KAlH4P4O14 (P-1) | r²SCAN+rVV10 | EFG Vzz (K): -3.56 ×10²¹ V/m² | (Vxx − Vyy)/Vzz at the K site: 0.34 | K quadrupolar coupling constant CQ (absolute value): 5.19 MHz | highest nuclear quadrupole resonance frequency of potassium: 2.64 MHz | EFG Vzz (Al): 0.58 ×10²¹ V/m² | (Vxx − Vyy)/Vzz at the Al site: 0.37
MnFe2Ti3(PO4)6 (P1) | r²SCAN+U | EFG Vzz (Mn): 3.02 ×10²¹ V/m² | (Vxx − Vyy)/Vzz at the Mn site: 0.22 | Mn quadrupolar coupling constant CQ (absolute value): 24.1 MHz | highest nuclear quadrupole resonance frequency of manganese: 7.16 MHz
Sc5Si2Bi2 (Cmce) | r2SCAN | EFG Vzz (Si): 2.50 ×10²¹ V/m² | (Vxx − Vyy)/Vzz at the Si site: 0.41 | EFG Vzz (Bi): -8.39 ×10²¹ V/m² | (Vxx − Vyy)/Vzz at the Bi site: 0.87 | Bi quadrupolar coupling constant CQ (absolute value): 85.7 MHz | highest nuclear quadrupole resonance frequency of bismuth: 13.4 MHz
perovskite BiInO3 (Pna21) | r2SCAN | EFG Vzz (Bi): -34.5 ×10²¹ V/m² | (Vxx − Vyy)/Vzz at the Bi site: 0.58 | Bi quadrupolar coupling constant CQ (absolute value): 352 MHz | highest nuclear quadrupole resonance frequency of bismuth: 57.0 MHz | EFG Vzz (In): 3.59 ×10²¹ V/m² | (Vxx − Vyy)/Vzz at the In site: 0.36